r2SCAN predicts that orthorhombic NiPd2Te2 in Ibam, #72 has a constant-volume heat capacity at 50 K of 55.0 J/(mol K), a constant-volume heat capacity at 100 K of 95.0 J/(mol K), a constant-volume heat capacity at 200 K of 115.5 J/(mol K), a constant-volume heat capacity at 298 K of 120.5 J/(mol K), a constant-volume heat capacity at 600 K of 123.5 J/(mol K) and a constant-volume heat capacity at 1000 K of 124.5 J/(mol K).

r2SCAN+U predicts that tetragonal Mg2FeF6 in P4_2/mnm, #136 has a constant-volume heat capacity at 50 K of 21.6 J/(mol K), a constant-volume heat capacity at 100 K of 75.6 J/(mol K), a constant-volume heat capacity at 200 K of 152.1 J/(mol K), a constant-volume heat capacity at 298 K of 185.4 J/(mol K), a constant-volume heat capacity at 600 K of 213.3 J/(mol K) and a constant-volume heat capacity at 1000 K of 220.5 J/(mol K).